Simulation summary

CrCl3 in C2/m, monoclinic
functional: PBE0
energy of formation: -1.45 eV per atom
lab value: formation enthalpy -560 kJ/mol, or -1.45 eV/atom (monoclinic)

W2CrIr9 in P4/mmm, tetragonal
functional: r2SCAN
bulk modulus: 342 GPa

CdMg2S2Se in R3m
functional: HISS
lowest optical phonon at the zone centre (negative if imaginary): 49.73 cm⁻¹

Ti4InC2As in P-6m2, hexagonal
functional: r2SCAN
interband ε2 (0.5 eV): 41
interband ε2 (0.75 eV): 32
interband ε2 (1 eV): 24
interband ε2 (1.25 eV): 24
interband ε2 (1.5 eV): 20
interband ε2 (2 eV): 20

LiZrCu4 in F-43m, cubic, shear strain of +1.5% between the [110] and [001] directions
functional: PBEsol
lowest optical phonon at the zone centre (negative if imaginary): 113.8 cm⁻¹

SnTiSiGeO7 in P1
functional: r2SCAN+rVV10
remark: doubtful: it includes the strain energy of another functional's geometry
energy of formation: -2.47 eV per atom

monoclinic ScNbO4(010) covered by tetragonal Ti3Ge(110)
functional: r2SCAN+rVV10
shortest distance across: 1.88 Å
interface dipole: 0.01 eV

a-Ge36Te64 (at.%)
functional: r2SCAN+rVV10
remark: a learned potential made the glass; this method failed its lab check; its conductivities tend to be low
Allen-Feldman thermal conductivity (100 K): 0.136 W/(m K)
Allen-Feldman thermal conductivity (150 K): 0.141 W/(m K)
Allen-Feldman thermal conductivity (200 K): 0.143 W/(m K)
Allen-Feldman thermal conductivity (250 K): 0.144 W/(m K)
Allen-Feldman thermal conductivity (400 K): 0.145 W/(m K)
Allen-Feldman thermal conductivity (500 K): 0.145 W/(m K)

TiTe3 in P2_1/m, monoclinic
functional: r2SCAN+rVV10
shear modulus: 17 GPa
Young's modulus: 43 GPa

Mo4(P4O13)(PO4)(P2O7) in P-1, triclinic
functional: HSE06
sizes of the largest moments within atomic spheres (Mo): 1.68 μB

RhPtZnIn in F-43m, cubic
functional: r2SCAN
volume: 15.4 Å³ per atom

Rh3Al in I4/mmm, tetragonal
functional: r2SCAN
electrons per atom (filled shells, Rh 4d): 8.3
band centre from the Fermi level (filled shells, Rh 4d): -3.03 eV
electrons per atom (filled shells, Al 3p): 2.1
band centre from the Fermi level (filled shells, Al 3p): -4.12 eV

double perovskite Ba2DySbO6, nitrogen atom occupying an oxygen lattice site
functional: r2SCAN with HSE06 band edges
emission width at 300 K (electron capture at charge 0): 0.63 eV

ordered CdTe0.5Se0.5 in P-4m2, tetragonal
functional: r2SCAN+rVV10
density: 5.71 g/cm³
energy above competing phases: 15 meV/atom
cohesive energy: 2.57 eV/atom

C22H17P in P2_1, monoclinic
functional: r2SCAN+rVV10
electrons per atom (filled shells, C 2p): 3.1
band centre from the valence band top (filled shells, C 2p): -5.46 eV
electrons per atom (filled shells, H 1s): 0.7
band centre from the valence band top (filled shells, H 1s): -6.20 eV
electrons per atom (filled shells, P 3p): 2.9
band centre from the valence band top (filled shells, P 3p): -3.46 eV

C11H15N5O6 in P21
functional: r2SCAN+rVV10
energy above hull: 288 meV/atom
cohesive energy: 4.66 eV/atom
density: 1.64 g/cm³

Y3FeAl3Sn2 in P-62m
functional: r2SCAN
lattice constant a: 7.228 Å
lattice constant c: 4.285 Å
density: 5.488 g/cm³
mean distance to the nearest neighbour: 2.751 Å
shortest distance between two atoms: 2.640 Å

Mg3Be4P4S in R-3m, rhombohedral
functional: r2SCAN+rVV10
density: 2.49 g/cm³
energy above competing phases: 2 meV/atom
cohesive energy: 3.95 eV/atom

Ge2Si in Cmc21
functional: HSE06
calculated least direct gap: 0.82 eV
calculated band gap with spin-orbit coupling: 0.70 eV
density: 4.39 g/cm³
energy above competing phases: 26 meV/atom

Mg2Rh2In in Immm, orthorhombic
functional: r2SCAN
width of hyperbolic range: 0.00 eV
mean interband ε2 from 800 to 2500 nm: 32

Na3TaSe2S2 in Fmm2, orthorhombic
functional: r2SCAN
mean electronic relative permittivity: 3.447
long-wavelength refractive index (mean over directions): 1.857

Ti8C5O3 in R-3m, rhombohedral
functional: r2SCAN
remark: metallic, and in good metals electrons carry most of the heat
bulk over shear modulus: 1.45
longitudinal sound speed: 9.69 km/s
transverse sound speed: 5.80 km/s
mean sound speed: 6.42 km/s
Debye temperature: 888 K
minimum lattice thermal conductivity: 2.6 W/(m K)

BiCoO(PO4) in P2_1/c, monoclinic
functional: r2SCAN+U
net moment: 0.00 μB per atom

cubic CaF2, oxygen-vacancy pair (O_F–Va_F)
functional: HSE06
remark: the host may rearrange around O_F–v_F(+2); the host may rearrange around O_F(+2)
binding energy (positive if they attract) (Fermi level at the host's own trapped hole's level): -0.83 eV